Calculated properties

Crystal; Symmetry; System; Functional; Remark; Result
Er₂WO₆; P2/c; -; r2SCAN; -; volume 12.1 Å³/atom
WMo₂Co₂; I4mm; -; PBEsol; -; net magnetic moment 0.31 μB/atom
ZnTe₁₋ₓSₓ (x = 0.378); F4̄3m; random mixed crystal; r²SCAN+rVV10; -; "mixing energy 47.4 meV/atom; interaction parameter 0.403 eV per shared site; density 5.32 g/cm³; volume above Vegard's law -0.2 %"
body-centered tetragonal In (001) grown on pyrite-type PdSb₂ (100); -; -; r²SCAN+rVV10; -; "work of separation 1.15 J/m²; shortest distance across 2.70 Å; contact potential -0.632 eV"
La₅Ge₃; P6₃/mcm; -; r2SCAN; -; electrons outside the atoms per formula unit 0.21
Sr₂ZnSbP; P2₁/m; Vac_Sr, Wyckoff 2e, fractional coordinates (0.19, 0.25, 0.4), defect formation energy minimized over allowed chemical potentials; r²SCAN+rVV10 with HSE06 band edges; further charges may be stable; "formation energy with Fermi level at valence band top (charge +2) 3.28 eV; formation energy with Fermi level at valence band top (charge +1) 3.32 eV; formation energy with Fermi level at valence band top (charge 0) 3.05 eV; formation energy with Fermi level at valence band top (charge -2) 3.22 eV"
Ca2NiSi2; C2/m; -; r2SCAN; -; formation energy -0.53 eV/atom
amorphous Ta₁₁.₆Si₁₁Zr₈.₈O₆₈.₆; -; -; r²SCAN with HSE06's shift; a learned potential made the glass; "calculated Tauc gap 5.067 eV; refractive index at 633 nm 1.876"
CaZr(AsO₄)₂; I4̄m2; -; r2SCAN; -; "hole Frohlich coupling 4.85; hole polaron binding 357 meV; hole polaron mass 13 m_e; mean longitudinal polar phonon 68 meV"
RhPd₆Zn₅; Cmmm; -; r2SCAN; -; "interband ε2 (0.5 eV) 77; interband ε2 (0.75 eV) 52; interband ε2 (1 eV) 51; interband ε2 (1.25 eV) 43; interband ε2 (1.5 eV) 31; interband ε2 (2 eV) 19"
V₂B₃; Cmcm; [100] axis strained uniaxially by +2%; r2SCAN; without LO-TO splitting; highest zone-center phonon frequency 938 cm-1
GdRuGe; Pnma; -; r2SCAN; -; "magnetisation 1.50 T; spin polarisation at Fermi level -35 %"
SrCoF₄; Ama2; -; r²SCAN+U; -; "mean Bader charge (Sr) 1.76 e; mean Bader charge (Co) 1.53 e; mean Bader charge (F) -0.82 e"
BaCrF₅; P2₁2₁2₁; -; r²SCAN+U; -; "vibrational free energy (50 K) 51 meV/atom; vibrational free energy (100 K) 48 meV/atom; vibrational free energy (200 K) 35 meV/atom; vibrational free energy (298 K) 13 meV/atom; vibrational free energy (600 K) -94 meV/atom; vibrational free energy (1000 K) -293 meV/atom"
Ba₂RhPtN; P4/mmm; -; r²SCAN+rVV10; -; "field gradient Vzz (N) -4.76 ×10²¹ V/m²; field gradient's asymmetry (N) 0.01; quadrupole coupling size (N) 2.35 MHz; highest NQR line (N) 1.77 MHz"
Sc₂PdSn; P2₁/m; -; r2SCAN; -; bulk modulus 91 GPa
Au₂P₇; C2/m; -; HSE06; -; calculated band gap 1.02 eV
C15 Laves phase BaPd₂; -; (100) face, outermost layer a half layer of Ba, subsurface 2 Pd; r2SCAN; -; tensile surface stress averaged over directions 1.0 N/m
Sr3PN; Pm-3m; -; HSE06 + SOC; -; "undoped Seebeck coefficient with scattering by density of states (600 K) -548 μV/K; undoped Seebeck coefficient with scattering by density of states (900 K) -414 μV/K"
Y3Pd12Al; P4/mmm; -; r2SCAN; -; volume 16.5 Å³/atom
Sn₂Pb₃Si₃; Cmm2; under biaxial strain of -0.5% in the (001) plane; PBEsol; without LO-TO splitting; highest zone-center phonon frequency 373 cm-1
Sc2ZrIr; Pnma; -; r2SCAN; -; "width of hyperbolic range 0.00 eV; mean interband ε2 from 800 to 2500 nm 35"
Cu₃CS₄; I4̄2m; -; r²SCAN+D3(BJ)-ATM; -; volume 15.2 Å³/atom
RbAsS₃; P2₁; -; r²SCAN+rVV10 shifted to the HSE06 gap; -; "refractive index at 589 nm (along b) 2.28; refractive index at 589 nm (at 9° from c) 2.44; refractive index at 589 nm (nearly perpendicular to the bc plane) 2.71"